DFT results

Q: What does DFT-r2SCAN give for La3Rh2Pd2Ge4 [Immm]?
A: The volume per atom is 21.0 Å³/atom.

Q: What does DFT-PBEsol give for YScIn₂N₄ [P2/m] (biaxial ε∥ = +2.4%, (001) plane)?
A: The volume per atom is 13.1 Å³/atom.

Q: What does DFT-r2SCAN give for cubic Li₃Bi [Fm3̄m]?
A: The volume per atom is 18.7 Å³/atom.

Q: What does DFT-r2SCAN give for ordered ZrSn₁.₅Si₀.₅ [Pmma]?
A: The volume per atom is 21.6 Å³/atom.